First-principles data

r²SCAN+rVV10 predicts that Cu3AsTe4 (Cm) has a unit cell volume of 393.0 Å³, a number of atoms in the cell of 16 and a volume per atom of 24.56 Å³.